Q: What does r2SCAN+rVV10 give for BiSe2 in C2/m?
A: The bulk modulus is 47 GPa.

Task: estimate the PBEsol result for red lead in Pbam, no. 55 (+1.5% (100) biaxial strain).
Answer: lowest optical phonon at the zone centre (negative if imaginary) 29.79 cm⁻¹, mean electronic relative permittivity 6.842 and long-wavelength refractive index (mean over directions) 2.616
In the lab, unstrained Pb3O4 (minium, P42/mbc) shows a refractive index of 2.4 (at 589 nm).

Task: estimate the HSE06 result for F₆LiPdSr in C2, no. 5.
Answer: calculated least direct gap 2.65 eV

Q: What does r2SCAN+rVV10 give for BaMg2Bi2 in P-3m1 (at 600 K)?
A: The lattice thermal conductivity within one 100 nm grain (a) is 2.4 W/(m K), the lattice thermal conductivity within one 100 nm grain (b) is 2.4 W/(m K) and the lattice thermal conductivity within one 100 nm grain (c) is 2.2 W/(m K).

Task: estimate the r2SCAN result for Al₉La₃Zn₂ in Immm, no. 71 (remark: metallic, and in good metals electrons carry most of the heat).
Answer: bulk over shear modulus 1.38, longitudinal sound speed 5.67 km/s, transverse sound speed 3.44 km/s, mean sound speed 3.80 km/s, Debye temperature 412 K and minimum lattice thermal conductivity 0.93 W/(m K)

Q: What does r2SCAN give for La₃Sn₇ in Cmmm, no. 65?
A: The width of hyperbolic range is 0.00 eV and the mean interband ε2 from 800 to 2500 nm is 50.

Q: What does r2SCAN+rVV10 give for a film of sodium chloride (100) on lithium oxide (111)?
A: The work of separation is 0.230 J/m², the shortest distance across is 2.75 Å and the interface dipole is 0.238 eV.

Q: What does r2SCAN give for Ca₂CoN₂Ni in P4₂/mnm, no. 136?
A: The states at the Fermi level is 0.23 per eV per atom.